Formula  Space group  Case  Method  Remark  Result
Ag2GeP2  I-42d  -  r2SCAN  -  electric field gradient (EFG) Vzz at phosphorus nuclei -4.94 ×10²¹ V/m²; asymmetry parameter η of the P EFG tensor 0.86
ordered Ga0.5Al1.5O3  P-1  oxygen self-interstitial (O_i), at the chemical potential limit most favorable to the defect  r2SCAN with HSE06 band edges  further charges may be stable  formation energy ΔEf with the Fermi level at the center of the bandgap 3.38 eV